First-principles data

crystal	symmetry	functional	permittivity at 633 nm (ε1)	permittivity at 633 nm (ε2)
VNi₉In₂	P4/mmm	r²SCAN	-11	27
LaTiGe₃	P6₃/mmc	r²SCAN	12	21
WRh₄Ir₂	C2/m	r²SCAN	-21	40
Sc₅Ag	P4/mmm	r²SCAN	-0.93	14
BiSc8S4	I4/m	r²SCAN	-2.1	15
AgAu₂Zn₆	C2/m	r²SCAN	-16	19
SrAu₂Te₂	P3̄m1	r2SCAN+rVV10	12	6.6
HfZrCTe	P6̄m2	r²SCAN	0.01	14
SrCu₂P₂	P4/nmm	r²SCAN	1.7	4.2
ZrVW	Imma	r²SCAN	4.8	37
Ba₂InSi	Amm2	r²SCAN	8.7	14
La₂Pd₄Sn₃	Cmce	r²SCAN	-2.7	16
La₂Pd₃Zn₂	Cmcm	r²SCAN	-3.4	14
ScCo₂Ga	Fm3̄m	r²SCAN	6.2	20
YZr2Co2	I4/mmm	r²SCAN	8.4	22
hexagonal UPt₃	-	r²SCAN	12	19